DFT results

crystal & space group & method & 5d-projected local density of states at the Fermi level per eV per iridium atom & 3d-projected local density of states at the Fermi level per eV per iron atom & 3p-projected local density of states at the Fermi level per eV per silicon atom \\
\hline
Ir2FeSi & P4/mmm & DFT-r2SCAN & 0.20 & 0.60 & 0.083 \\